With r2SCAN+rVV10, we obtain for C₂₀H₁₂B₂Br₂ (P2₁/c) an unsigned quadrupole coupling constant (QCC) of Br of 296 MHz and a highest Br NQR frequency of 154 MHz.
With HSE06, we obtain for P substituting for Si at the IrSi(001)/Si(111) interface (1.3×10¹⁴ per cm²) (remark: the contact is strongly strained; an idealized interface; the same calculation in r2SCAN failed its lab check) a ΔE vs. main interface site (Si site, Si interior) of 0.86 eV, a dopant energy on the Si lattice site in the third Si atomic layer from the interface, relative to the primary interface site of 0.39 eV, an energy difference ΔE for Si-site substitution in the first Si atomic layer, measured from the main interface site of 0.00 eV and an energy at the Si site in bulk IrSi relative to the main interface site of 0.65 eV.
Calculations on Ga₄As₃Bi (P-43m) with GAM (remark: without LO-TO splitting) yield a highest phonon wavenumber at q = 0 (without LO–TO splitting) of 218 cm⁻¹.
Calculations on Zn₂NiFe (P4/mmm) with HSE06 yield a K0 of 115 GPa.